r2SCAN predicts that monoclinic SmMo2O7F (P2/c) has an electron effective mass of 3.70 m_e.
r²SCAN+rVV10 gives orthorhombic La2ZrSe5 (Pnma) an electron effective mass of 0.84 m_e.
r²SCAN+rVV10 gives monoclinic InNpCl5 (C2/c) an electron effective mass of 30.00 m_e.
r2SCAN predicts that orthorhombic PbZn3SSe3 (Pmm2) (under uniaxial strain of +1.5% in the [010] direction) has an electron effective mass of 0.28 m_e.